Simulation summary

PBE0 gives Ca on Hf's site next to S on O's site in monoclinic HfO2 (space group P21/c) (remark: Ca_Hf–S_O(+4) may not be converged; the host may rearrange around Ca_Hf(0)) a binding energy (positive if they attract) (Ca_Hf(0) + S_O(+4) → Ca_Hf–S_O(+4)) of 3.11 eV.